Calculated properties

Within r2SCAN meta-GGA, Ag3SCl (space group P21) is found to have an energy above the ground-state hull of 15 meV/atom, a cohesive energy Ec of 2.90 eV per atom and a crystal density of 5.99 g/cm3.
C17H22N2O2 (space group P1) was studied in r2SCAN+rVV10, where its energy above the ground-state hull equals 105 meV/atom, its cohesive energy Ec equals 4.80 eV per atom and its crystal density equals 1.34 g/cm3.
FrAuSiS3 (space group C2/m) was studied in r2SCAN+rVV10, where its energy above the ground-state hull equals 0.0 meV/atom, its crystal density equals 5.27 g/cm3 and its SOC-corrected formation energy equals -0.901 eV per atom.
Within r2SCAN+U, TlMnCr2O8 (space group C2/m) is found to have an energy above the ground-state hull of 23 meV/atom, a crystal density of 4.34 g/cm3 and a SOC-corrected formation energy of -1.665 eV per atom.
GeO2 (germanium(IV) oxide) (space group R32) was studied in r2SCAN meta-GGA, where its energy above the ground-state hull equals 118 meV/atom, its cohesive energy Ec equals 4.89 eV per atom and its crystal density equals 3.07 g/cm3. In experiments on GeO2 (rutile, P42/mnm), the cohesive energy is 340.9 kcal/mol and the density is 6.286 g/cm³ (293 K, X-ray).
Within r2SCAN+rVV10, CdCl2·H2O (space group Cmcm) is found to have an energy above the ground-state hull of 43 meV/atom, a cohesive energy Ec of 3.12 eV per atom and a crystal density of 3.46 g/cm3.
Within r2SCAN meta-GGA, tetragonal Ru2Si3 (space group P-4c2) is found to have an energy above the ground-state hull of 27 meV/atom, a cohesive energy Ec of 5.92 eV per atom and a crystal density of 6.92 g/cm3. Experimentally, it has a density of 6.96 g/cm³ (tetragonal, 300 K).
Within r2SCAN+rVV10, Rb6OI2Cl2 (space group C2/m) is found to have an energy above the ground-state hull of 56 meV/atom, a cohesive energy Ec of 2.94 eV per atom, a crystal density of 3.14 g/cm3 and a SOC-corrected formation energy of -1.721 eV per atom.
Within r2SCAN+rVV10, SeF4 (space group P212121) is found to have an energy above the ground-state hull of 0.0 meV/atom, a cohesive energy Ec of 3.08 eV per atom and a crystal density of 3.54 g/cm3.
Within r2SCAN meta-GGA, Ca4Al6PoO12 (space group I-43m) is found to have an energy above the ground-state hull of 0.0 meV/atom, a cohesive energy Ec of 6.06 eV per atom, a crystal density of 3.10 g/cm3 and a SOC-corrected formation energy of -3.178 eV per atom.
BaAu2SnTe4 (space group I222) was studied in r2SCAN+rVV10, where its energy above the ground-state hull equals 37 meV/atom, its cohesive energy Ec equals 3.53 eV per atom, its crystal density equals 7.04 g/cm3 and its SOC-corrected formation energy equals -0.591 eV per atom.
Within r2SCAN+U, NaNdFeWO6 (space group P21) (remark: 4f levels left out) is found to have an energy above the ground-state hull of 0.0 meV/atom, a crystal density of 6.89 g/cm3 and a net magnetic moment excluding 4f moments of 0.00 μB per formula unit.
Within r2SCAN+rVV10, BaCaMnTe3 (space group Cmcm) is found to have an energy above the ground-state hull of 10 meV/atom, a cohesive energy Ec of 4.10 eV per atom, a crystal density of 5.11 g/cm3 and a SOC-corrected formation energy of -1.527 eV per atom.
Within r2SCAN meta-GGA, SrCuGaF6 (space group C2) is found to have an energy above the ground-state hull of 119 meV/atom, a cohesive energy Ec of 4.45 eV per atom and a crystal density of 4.30 g/cm3.
Within r2SCAN meta-GGA, gamma-cadmium dihydroxide is found to have an energy above the ground-state hull of 0.0 meV/atom, a cohesive energy Ec of 3.44 eV per atom and a crystal density of 4.87 g/cm3. In experiments on it, the density is 4.81 g/cm³ (γ, monoclinic Im, powder, directly measured density, not X-ray).
Within r2SCAN meta-GGA, CaSnN2 (space group I-42d) is found to have an energy above the ground-state hull of 48 meV/atom, a cohesive energy Ec of 4.29 eV per atom, a crystal density of 4.91 g/cm3 and a SOC-corrected formation energy of -0.553 eV per atom.
Within r2SCAN+rVV10, Cs2Ga6Ge3S14 (space group P-3m1) is found to have an energy above the ground-state hull of 0.0 meV/atom, a cohesive energy Ec of 3.87 eV per atom and a crystal density of 3.66 g/cm3.
Cs3CuHg2F9 (space group C2/m) was studied in r2SCAN+U, where its energy above the ground-state hull equals 13 meV/atom, its crystal density equals 6.46 g/cm3 and its SOC-corrected formation energy equals -2.259 eV per atom.
Within r2SCAN meta-GGA, LiPaGeS4 (space group Imma) is found to have an energy above the ground-state hull of 52 meV/atom, a cohesive energy Ec of 4.65 eV per atom, a crystal density of 4.30 g/cm3 and a SOC-corrected formation energy of -1.281 eV per atom.
Within r2SCAN+rVV10, InIrSe3 (space group C2) is found to have an energy above the ground-state hull of 63 meV/atom, a cohesive energy Ec of 4.13 eV per atom, a crystal density of 7.64 g/cm3 and a SOC-corrected formation energy of -0.460 eV per atom.
NaLiSnAs2 (space group C2/m) was studied in r2SCAN+rVV10, where its energy above the ground-state hull equals 41 meV/atom, its cohesive energy Ec equals 2.91 eV per atom, its crystal density equals 4.01 g/cm3 and its SOC-corrected formation energy equals -0.444 eV per atom.
Within r2SCAN+rVV10, Rb2CuMnSe4 (space group Fddd) is found to have an energy above the ground-state hull of 59 meV/atom, a cohesive energy Ec of 3.36 eV per atom and a crystal density of 4.45 g/cm3.
CsFePuCl6 (space group C2) was studied in r2SCAN+U+rVV10, where its energy above the ground-state hull equals 77 meV/atom, its crystal density equals 3.53 g/cm3 and its SOC-corrected formation energy equals -1.953 eV per atom.
C16H11BrCl2O2 (space group P-1) was studied in r2SCAN+rVV10, where its energy above the ground-state hull equals 262 meV/atom, its cohesive energy Ec equals 5.06 eV per atom and its crystal density equals 1.77 g/cm3.
CdHCl (space group P21/c) was studied in r2SCAN meta-GGA, where its energy above the ground-state hull equals 38 meV/atom, its cohesive energy Ec equals 2.22 eV per atom and its crystal density equals 3.94 g/cm3.
Within r2SCAN meta-GGA, Ba3CePu2O9 (space group P-3m1) is found to have an energy above the ground-state hull of 45 meV/atom, a cohesive energy Ec of 6.13 eV per atom, a crystal density of 7.65 g/cm3 and a SOC-corrected formation energy of -3.358 eV per atom.
Within r2SCAN+U, MnCr2TiO6 (space group R3) is found to have an energy above the ground-state hull of 48 meV/atom and a crystal density of 4.91 g/cm3.
KNa2GdI6 (space group C2) was studied in r2SCAN+rVV10, where its energy above the ground-state hull equals 21 meV/atom, its cohesive energy Ec equals 3.17 eV per atom, its crystal density equals 3.97 g/cm3 and its SOC-corrected formation energy equals -1.538 eV per atom.
Within r2SCAN meta-GGA, Ca3Ti2O7 (space group Cmcm) is found to have an energy above the ground-state hull of 20 meV/atom, a cohesive energy Ec of 6.35 eV per atom and a crystal density of 3.82 g/cm3. Experimentally, Ca3Ti2O7 (Cmc21) has a density of 3.75 g/cm³ (annealed at 1200 C).
Ce3EuO4Cl4 (space group Pmm2) was studied in r2SCAN+U, where its energy above the ground-state hull equals 0.0 meV/atom and its crystal density equals 5.75 g/cm3.
Within r2SCAN meta-GGA, AgCuInCl6 (space group C2) is found to have an energy above the ground-state hull of 29 meV/atom, a cohesive energy Ec of 2.87 eV per atom and a crystal density of 3.96 g/cm3.
Within r2SCAN meta-GGA, BaB2S4 (space group Cccm) is found to have an energy above the ground-state hull of 30 meV/atom, a cohesive energy Ec of 4.87 eV per atom and a crystal density of 3.16 g/cm3.